Simulation summary

crystal	space group	theory	result
Zn₃HgSSe₂Te	Pm	optB86b-vdW	cell volume V 201.5 Å³; number of formula units Z 1; volume per atom 25.19 Å³
LaCdAsO	P4/nmm	HSE06	cell volume V 166.2 Å³; number of atoms in the cell 8
Sc₃AuN	Pm3̄m	PET-OMat-S (machine-learned potential)	cell volume V (Z = 1) 85.59 Å³; volume per atom 17.12 Å³
BaAlGa	P6̄m2	vdW-DF2	cell volume V (3 atoms) 97.46 Å³; volume per atom 32.49 Å³
Pb2CdSnSe4	R-3m	HISS	cell volume V (hexagonal axes) 646.4 Å³; number of formula units Z 3
BaB₂Se₄	I4/m	r²SCAN+rVV10	cell volume V (14 atoms) 325.9 Å³
YAlSe3	Cm	r²SCAN+rVV10	cell volume V (20 atoms) 522.6 Å³; volume per atom 26.13 Å³
La₅Au₂Sn	I4/mcm	PBE	cell volume V (Z = 4) 997.8 Å³
NaLiGaSbS4	P2/m	HSE06	cell volume V (8 atoms) 154.8 Å³
RaBaNH	R3̄m	r²SCAN+rVV10	cell volume V (hexagonal axes, 24 atoms) 578.2 Å³
LaMgSnI	P3̄m1	r²SCAN+rVV10	cell volume V 277.7 Å³; number of atoms in the cell 8
Sc₄GaN₅	C2/m	PBEsol	cell volume V 217.6 Å³; number of formula units Z 2
monoclinic KLuW₂O₈	-	r²SCAN	cell volume V 619.2 Å³; number of atoms in the cell 48
CsTlIn₂Cl₄	P2/m	r²SCAN	cell volume V (Z = 1) 281.6 Å³; volume per atom 35.20 Å³
Gd4ScN5	R-3m	r²SCAN	cell volume V (hexagonal axes) 436.8 Å³; number of formula units Z 3
MgCd₃Se₃Te	Pmm2	PBEsol	cell volume V 185.4 Å³; number of formula units Z 1